Calculated properties

[r2SCAN meta-GGA] rhombohedral Ca4GeSi (space group R-3m): unit cell volume (hexagonal axes) = 552.2 Å³, number of formula units Z = 3, volume per atom = 30.68 Å³
[r²SCAN+rVV10] orthorhombic lutetium monosilicide (space group Cmcm): unit cell volume (8 atoms) = 157.2 Å³